VRh (P2/m) by PBEsol → wavenumber of the lowest-lying optical phonon at the Brillouin zone centre (negative if imaginary) 115.2 cm-1
H₅NBr₂ (Imm2, no. 44), at 6 GPa by vdW-DF3-opt2 → wavenumber of the lowest-lying optical phonon at the Brillouin zone centre (negative if imaginary) 100.2 cm-1
SiCl3 (R-3), at 6 GPa by PET-OMAD-S+D3(BJ) (machine-learned potential) → wavenumber of the lowest-lying optical phonon at the Brillouin zone centre (negative if imaginary) 66.32 cm-1
Cd3ZnSe4 (R3m) by r²SCAN → wavenumber of the lowest-lying optical phonon at the Brillouin zone centre (negative if imaginary) 28.17 cm-1
MoSSe (P2₁/m, no. 11), on the lattice of ZrSSe by r²SCAN+rVV10 → wavenumber of the lowest-lying optical phonon at the Brillouin zone centre (negative if imaginary) 55.56 cm-1
Pb₂AuNi (P3̄m1, no. 164), -3.6% biaxial strain in the (10-10) plane, other dimensions held by PBEsol → wavenumber of the lowest-lying optical phonon at the Brillouin zone centre (negative if imaginary) 90.59 cm-1
CrGe (P2₁3, no. 198), +1.5% biaxial strain in the (001) plane, other dimensions held by MACE-MPA-0 (machine-learned potential) → wavenumber of the lowest-lying optical phonon at the Brillouin zone centre (negative if imaginary) 103.4 cm-1
Hg₂Cd₃S₄Te (Imm2, no. 44), +3% biaxial strain in the (100) plane by LDA → wavenumber of the lowest-lying optical phonon at the Brillouin zone centre (negative if imaginary) 20.54 cm-1
Cu2CdSnTe4 (I-42m) by PBEsol → wavenumber of the lowest-lying optical phonon at the Brillouin zone centre (negative if imaginary) 41.69 cm-1, average κL at 300 K 5.622 W/mK, phonon thermal conductivity perpendicular to the c-axis at 300 K 5.941 W/mK, phonon thermal conductivity along the c-axis at 300 K 4.983 W/mK, κl,avg (300 K, no isotope scattering) 5.706 W/mK
AlAsGeSe (P3m1, no. 156), on the lattice of AlAsSiSe by optB88-vdW → wavenumber of the lowest-lying optical phonon at the Brillouin zone centre (negative if imaginary) 59.33 cm-1
MoTi₃C₂N₂ (Cmmm, no. 65) by MACE-MPA-0 (machine-learned potential) → wavenumber of the lowest-lying optical phonon at the Brillouin zone centre (negative if imaginary) 113.8 cm-1
Al₅Rh₄Ru (P4/m, no. 83) by MACE-MPA-0 (machine-learned potential) → wavenumber of the lowest-lying optical phonon at the Brillouin zone centre (negative if imaginary) 123.6 cm-1
Ag₄Pd₂Ca (I4/mmm, no. 139) by PBEsol → wavenumber of the lowest-lying optical phonon at the Brillouin zone centre (negative if imaginary) 65.62 cm-1, ab-plane electron-phonon resistivity at 300 K 6.156 micro-ohm cm, ρc (phonon-limited, 300 K) 9.887 micro-ohm cm, electron-phonon interaction constant lambda 0.146, electron mean free path λ (300 K) 22.80 nm
hcp Au by SevenNet-0 (machine-learned potential) → wavenumber of the lowest-lying optical phonon at the Brillouin zone centre (negative if imaginary) 34.71 cm-1
NiMn₃Lu₂Ge₄ (C222, no. 21) by PBEsol → wavenumber of the lowest-lying optical phonon at the Brillouin zone centre (negative if imaginary) 68.22 cm-1
Al₃BP₃As (Pmm2, no. 25), +1.5% biaxial strain in the (001) plane, other dimensions held by r²SCAN → wavenumber of the lowest-lying optical phonon at the Brillouin zone centre (negative if imaginary) 105.9 cm-1
GaZnBa (P6₃/mmc, no. 194) by r²SCAN → wavenumber of the lowest-lying optical phonon at the Brillouin zone centre (negative if imaginary) 54.12 cm-1
Li₂NaSb (R3m, no. 160) by PBEsol → wavenumber of the lowest-lying optical phonon at the Brillouin zone centre (negative if imaginary) 101.7 cm-1, phonon thermal conductivity along the c-axis at 300 K 1.212 W/mK
RbLi2PBr6 (R-3) by r²SCAN → wavenumber of the lowest-lying optical phonon at the Brillouin zone centre (negative if imaginary) 42.75 cm-1, ⟨ε∞⟩ 3.386, static refractive index n(0) averaged over directions 1.840, birefringence (ne − no) -0.253
Bi₂In₂AuAg (F222, no. 22) by HSE06 (remark: doubtful: it relaxed to a cell whose proportions differ from the given one's by over 8%) → wavenumber of the lowest-lying optical phonon at the Brillouin zone centre (negative if imaginary) 26.84 cm-1
Sc₄Sb₃S (Cmmm, no. 65) by LDA → wavenumber of the lowest-lying optical phonon at the Brillouin zone centre (negative if imaginary) 80.65 cm-1
D03 GaFe₃ by HISS (remark: doubtful: the result may have an error that comes from the set-up or the analysis) → wavenumber of the lowest-lying optical phonon at the Brillouin zone centre (negative if imaginary) -357.2 cm-1
SnLi₂RbCsSe₄ (P2, no. 3) by PBEsol → wavenumber of the lowest-lying optical phonon at the Brillouin zone centre (negative if imaginary) 28.44 cm-1, ⟨ε∞⟩ 4.529, static refractive index n(0) averaged over directions 2.128
Cu₂BaAs₂ (P4/nmm, no. 129), +2.4% shear strain between [001] and [100] by PBEsol → wavenumber of the lowest-lying optical phonon at the Brillouin zone centre (negative if imaginary) 52.22 cm-1
RbOsF6 (R-3m) by HSE06 → wavenumber of the lowest-lying optical phonon at the Brillouin zone centre (negative if imaginary) -32.99 cm-1
alpha-Ta2C (P-3m1), +1.2% shear strain between [11-20] and [1-100] by PBEsol → wavenumber of the lowest-lying optical phonon at the Brillouin zone centre (negative if imaginary) 126.7 cm-1
ZrRu4Si3 (P4/mmm) by MACE-MPA-0 (machine-learned potential) → wavenumber of the lowest-lying optical phonon at the Brillouin zone centre (negative if imaginary) 114.0 cm-1
SbB₄P₃As₂ (R3m, no. 160), at 6 GPa by GFN1-xTB (tight binding) → wavenumber of the lowest-lying optical phonon at the Brillouin zone centre (negative if imaginary) 54.25 cm-1
ZnSrO₂ (P3₁21, no. 152) by rigid-ion Morse (force field) → wavenumber of the lowest-lying optical phonon at the Brillouin zone centre (negative if imaginary) 50.98 cm-1
Al₂GaAs₂Sb (Cm, no. 8) by r²SCAN → wavenumber of the lowest-lying optical phonon at the Brillouin zone centre (negative if imaginary) 75.67 cm-1, average κL at 300 K 31.73 W/mK, κl,avg (300 K, no isotope scattering) 32.37 W/mK
Al₃CuWNb (R3m, no. 160) by r²SCAN → wavenumber of the lowest-lying optical phonon at the Brillouin zone centre (negative if imaginary) 126.7 cm-1
Ga₂MgSc₃ (P4/mmm, no. 123) by HSE06 → wavenumber of the lowest-lying optical phonon at the Brillouin zone centre (negative if imaginary) 105.3 cm-1